Simulation summary

When Fe1 Si3 Y1 (space group No. 107) is calculated with r2SCAN meta-GGA, the mean E_vac for a set of vacancies is 1.72 eV.
We ran r²SCAN+rVV10 on Ge5 Te6 (space group No. 166) and found that its mean E_vac for a set of vacancies is 0.65 eV.
We ran r2SCAN meta-GGA on Gd3 In1 (space group No. 221) and found that its mean E_vac for a set of vacancies is 1.72 eV.
We ran r2SCAN meta-GGA on Ge1 Mn1 Pu1 (space group No. 194) and found that its mean E_vac for a set of vacancies is 1.26 eV.
We ran r2SCAN meta-GGA on B82-Zr2Al (space group No. 194) and found that its mean E_vac for a set of vacancies is 2.14 eV.
When Al3 Hf3 Nb2 (space group No. 193) is calculated with r2SCAN meta-GGA, the mean E_vac for a set of vacancies is 2.93 eV.